Calculated properties

r2SCAN+rVV10 gives HgCdSe2 (0 1 0) [#31] (top layer HgSe, then HgSe and, on the other side, top layer CdSe, then CdSe) a mean surface energy of 0.34 J/m² and a mean tensile surface stress averaged over directions of 0.3 N/m.
r2SCAN predicts that chalcopyrite silver gallium selenide (1 0 1) [#122] (top layer Ag, then Se and, on the other side, top layer Se, then Ga) has a mean surface energy of 0.36 J/m² and a mean tensile surface stress averaged over directions of 0.0 N/m.
r2SCAN predicts that TbMn4Al8 (1 0 0) [#139] (top layer TbAl4, then Al and, on the other side, top layer Al, then Al and 4 Mn) has a mean surface energy of 1.55 J/m² and a mean tensile surface stress averaged over directions of 0.3 N/m.
r2SCAN predicts that LaMg2Al9 (0001) [#166] (top layer Mg, then Al and, on the other side, top layer 3 Al, then LaAl2) has a mean surface energy of 0.83 J/m² and a mean tensile surface stress averaged over directions of 1.3 N/m.
r2SCAN+rVV10 gives Ba6Bi3O (2 2 1) [#36] (top layer Ba, then Ba and 2 Ba and, on the other side, top layer Ba, then 2 Ba) a mean surface energy of 0.43 J/m² and a mean tensile surface stress averaged over directions of 0.5 N/m.
r2SCAN predicts that FeNiP6 (1 1 0) [#12] (top layer P, then 2 P and, on the other side, top layer 2 P, then FeNiP2) has a mean surface energy of 1.52 J/m² and a mean tensile surface stress averaged over directions of -0.5 N/m.
r2SCAN+rVV10 gives MnW2Se2S4 (1 0 0) [#7] (top layer S, then W, S and Se) a mean surface energy of 0.19 J/m², a cleavage energy of 23.9 meV/Å² and a mean tensile surface stress averaged over directions of 0.0 N/m.
r2SCAN gives the (100) surface of Al8Ge [I4/mmm] (ending in Al2Ge over 3 Al and, on the other side, ending in 3 Al over 3 Al) a mean surface energy of 0.91 J/m² and a mean tensile surface stress averaged over directions of 0.9 N/m.
r2SCAN+rVV10 predicts that Ag3CuIn4Te8 (1 0 1) [#81] (top layer Te, then Te, 2 In, Te, Te and 2 In and, on the other side, top layer Ag, then Ag and 2 Te) has a mean surface energy of 0.43 J/m² and a mean tensile surface stress averaged over directions of 0.2 N/m.
r2SCAN gives the (10-11) surface of Ba4BiO6 [R-3c] (ending in Ba over O and, on the other side, ending in O over O) a mean surface energy of 0.56 J/m² and a mean tensile surface stress averaged over directions of 0.7 N/m.
r2SCAN+rVV10 predicts that Zn2MnTe3 (3 3 -1) [#9] (top layer Zn2MnTe3, then Zn2MnTe3) has a mean surface energy of 0.47 J/m² and a mean tensile surface stress averaged over directions of 0.3 N/m.
r2SCAN+rVV10 gives tantalum ditelluride (0001) [#160] (top layer Te, then Ta) a mean surface energy of 0.19 J/m², a cleavage energy of 23.9 meV/Å² and a mean tensile surface stress averaged over directions of 0.0 N/m.
r2SCAN gives the (001) surface of YAuAl3 [I4mm] (ending in half a plane of Y over Al and, on the other side, ending in half a plane of Y over Au) a mean surface energy of 1.64 J/m² and a mean tensile surface stress averaged over directions of 0.5 N/m.
r2SCAN gives divanadium phosphide (1 0 0) [#62] (top layer V, then V and, on the other side, top layer V, then 2 P) a mean surface energy of 2.61 J/m² and a mean tensile surface stress averaged over directions of 2.0 N/m.
r2SCAN predicts that Mg17GaAl11 (1 1 0) [#8] (top layer half a layer of Mg, then 2 Mg and 2 Al and, on the other side, top layer half a layer of Mg, then GaAl) has a mean surface energy of 0.79 J/m² and a mean tensile surface stress averaged over directions of 1.2 N/m.
r2SCAN gives La5Ru3Al2 (2 1 1) [#199] (top layer 2 La, then La and, on the other side, top layer La, then La and LaAl) a mean surface energy of 0.98 J/m² and a mean tensile surface stress averaged over directions of 0.9 N/m.